Simulation summary

Within r2SCAN+rVV10 with HSE06 band edges, Os(0001) on Ca-ended CaTiO3(010) (orthorhombic perovskite structure) is found to have a Schottky barrier Φn of 1.66 eV.